monoclinic Ca3In7Ir4 in C2/m by DFT (r2SCAN) -> volume of the unit cell 618.0 Å³, number of formula units Z 2, volume per atom 22.07 Å³
tetragonal Al4Cu5Hf in P4/mmm by hybrid DFT (HSE06) -> cell volume V (10 atoms) 139.6 Å³
orthorhombic NbSi4Ti in Amm2 by DFT (PBE) -> unit cell volume (12 atoms) 176.1 Å³
cubic O8PbSr7 in Fm-3m by r2SCAN+rVV10 -> cell volume (64 atoms) 1097 Å³
tetragonal lithium iron arsenide in P4/nmm by DFT (r2SCAN) -> volume of the unit cell (6 atoms) 94.44 Å³
In(TeO3)F in P21/c by r2SCAN+rVV10 -> conventional cell volume (24 atoms) 343.0 Å³
monoclinic O5Si2Zn in P21 by DFT (r2SCAN) -> volume of the unit cell 424.0 Å³, number of formula units Z 4
hexagonal N2TaW in P-6m2 by DFT (PBEsol) -> volume of the unit cell 41.45 Å³, number of formula units Z 1
tetragonal hafnium(IV) oxide by DFT (PBEsol) -> volume of the conventional unit cell 64.74 Å³, number of formula units Z 2
tetragonal ordered PbHf0.5Ti0.5O3 in I4mm by DFT (r2SCAN) -> unit cell volume 265.5 Å³, number of atoms in the cell 20, volume per atom 13.27 Å³
RbHg2AsSe in I-4m2 by DFT (PBE) -> volume of the conventional unit cell 356.5 Å³, number of formula units Z 2
cubic Au3Sn in Fm-3m by DFT (PBEsol) -> volume of the unit cell 301.8 Å³, number of formula units Z 4